Calculated properties

When CaWO4 (I41/a) is calculated with r²SCAN+D4, the formation enthalpy is -2.91 eV/atom. In the lab, it shows a formation enthalpy of -2.837 eV/atom (298 K).